With DFT (r2SCAN), we obtain for monoclinic Al<sub>2</sub>As<sub>4</sub>Sr<sub>3</sub> in C2/c a Fröhlich effective mass for holes of 0.42 m_e and an electron Fröhlich mass of 0.78 m_e.
Calculations on the neutral point defect Te<sub>Zn</sub> (site 4 of 6) in monoclinic S<sub>4</sub>SeTeZn<sub>6</sub> in Cm (supercell size: 36 atoms, reference: pure elements) with hybrid DFT (HSE06) yield an energy of formation of 4.3 eV.